Computed values

crystal & symmetry & theory & result \\
\hline
Ca3BiMn4O12 & Pm & r2SCAN+U & computed energy gap for the semiconducting spin direction 2.61 eV \\
Cs3 F7 Np1 & No. 8 & r2SCAN+U & depth of the other spin channel's band edge below the valence band maximum 2.16 eV; absolute difference between majority- and minority-spin CBM energies 0.58 eV \\